r2SCAN + spin-orbit coupling predicts that ZnPo (#216) has a r2SCAN gap with the coupling of 0.00 eV.